Simulation summary

[PBE] ArCaSiF6 (F-43m): total magnetic moment = 0.00 μB/formula unit
[r²SCAN+rVV10] Y2Ni2I (R-3m): total magnetic moment = 0.00 μB/formula unit
[r2SCAN] RbGdSe2 (R-3m): total magnetic moment = 0.00 μB/formula unit
[r²SCAN+U] elpasolite Rb2NaCrF6 (remark: the magnetic order is undecided): total magnetic moment = 3.0 μB/formula unit
[r2SCAN] InGaTa4Te4 (C2/m): total magnetic moment = 0.00 μB/formula unit
[r2SCAN] Mn3N (P6_322): total magnetic moment = 0.00 μB/formula unit
[r2SCAN] W5Mo4Re3C12 (P-6): total magnetic moment = 0.00 μB/formula unit
[BLYP] V4Co2Ni2Si3Ge (Fmm2) (remark: another spin order may be lower): total magnetic moment = 1.82 μB/formula unit